Calculated properties

formula & space group & functional & result & measured \\
\hline
ZrTiO$_{4}$ (zirconium titanate) & P2/c, No. 13 & r2SCAN meta-GGA & ε$_{s}$ 29 & ZrTiO4 (phase not stated): static permittivity = 39 (ceramic, cation-ordered, at 8.6 GHz) \\
Fe$_{8}$Co & I4/mmm, No. 139 & r2SCAN meta-GGA & magnetic moment 2.6 μB/atom & - \\